Calculated properties

formula & symmetry & system & method & remark & result & measured \\
\hline
non-crystalline CH (atomic ratio C:H = 80:20, mass density 2.796 g cm⁻³) & - & - & r2SCAN+rVV10 & a learned potential made the glass & Young's modulus E 543.965 GPa; average coordination number Z 3.642; mean nearest-neighbour bond distance 1.506 angstrom; formation energy per atom (E_form) 0.421 eV atom⁻¹; hydrostatic pressure P 17.131 GPa & - \\
FeCo2Al3 & P4/mmm & - & r2SCAN & - & optical dielectric constant (real part, 633 nm) 2.8; absorptive part ε_2 of the complex permittivity for 633 nm light 19 & - \\
iron(III) iodate & P63 & - & r2SCAN & - & avg. spin mag. moment per Fe (own + induced) 5 Bohr magnetons & - \\
BaPdCuAl & R3m & - & r2SCAN & - & elastic shear modulus 20.8 GPa; elastic modulus 55.7 GPa; Poisson's ratio ν 0.34; calculated density 5.87 g/cm³; K 55.9 GPa; universal anisotropy index (5G_V/G_R + K_V/K_R − 6) 1.7 & - \\
Pd5ZnSi & P4/mmm & - & r2SCAN & - & mean Bader effective charge Q_B of Pd -0.32 e; mean Bader effective charge Q_B of Zn 0.56 e; mean Bader effective charge Q_B of Si 1.04 e & - \\
vanadium oxytrifluoride & Cm & - & r2SCAN+rVV10 & - & shortest V–O distance 1.56 angstrom; shortest V–F distance 1.73 angstrom & - \\
LiBrO4·3H2O & P63mc & - & r2SCAN+rVV10 & - & upper limit of the energy barrier to polarisation reversal 202 meV atom⁻¹; upper limit on the depth of the polar energy well 202 meV atom⁻¹; upper bound on the theoretical polarization switching field 147 MV/cm; excess energy of the non-polar reference phase over the polar crystal 202 meV atom⁻¹ & - \\
Ag3ThI2Cl6 & C2/m & - & r2SCAN+rVV10 & - & magnetisation μ_0M 0.017 T; spin polarization at E_F -20 % & - \\
Ba2Sr6RhIn & Fm-3m & - & r2SCAN & - & magnetisation μ_0M 0.002 T; spin polarization at E_F 12 % & - \\
Zn0.1875Mg0.8125Se/ZnSe0.6875Te0.3125 heterojunction, pseudomorphic on InP(001) & - & - & HSE06 + spin-orbit coupling & - & band offset CBM(ZnSe0.6875Te0.3125) − CBM(Zn0.1875Mg0.8125Se) -0.259 eV; band offset VBM(Zn0.1875Mg0.8125Se) − VBM(ZnSe0.6875Te0.3125) -1.174 eV; calculated bandgap of Zn0.1875Mg0.8125Se 3.220 eV; calculated bandgap of ZnSe0.6875Te0.3125 1.786 eV & - \\
Nb2N & Pnnm & - & r2SCAN & - & elastic modulus c44 137 GPa; elastic modulus c55 126 GPa; elastic modulus c66 151 GPa & - \\
MgCd2BeSe4 & Pm & in the MgCd2BeS4 lattice & r2SCAN & without LO-TO splitting & highest Γ-point phonon frequency 557 cm^-1 & - \\
AgNiCo3O8 & C2/m & - & r2SCAN+U & - & shortest Co–O distance 1.87 angstrom; shortest Ni–O distance 1.87 angstrom; shortest Ag–O distance 2.18 angstrom & - \\
rock-salt PbTe & Fm-3m & (210) surface, ending in PbTe over PbTe, from the bulk band edges & r2SCAN+rVV10 & - & E_vac − E_CBM 3.74 eV & PbTe (cubic, Fm-3m): surface electron affinity = 4.6 eV (298 K) \\
Mg2CuAg5 & Pbam & - & r2SCAN & - & CIE 1976 lightness 92; CIE a* 7; b* 25; CIELAB chroma 26 & - \\
C9H12ClN3O3Zn & P-1 & - & r2SCAN+rVV10 & - & average Bader volume of N 14.0 Å³; average Bader volume of H 5.2 Å³; average Bader volume of Zn 10.6 Å³; average Bader volume of C 9.5 Å³; average Bader volume of O 15.0 Å³; average Bader volume of Cl 32.3 Å³ & - \\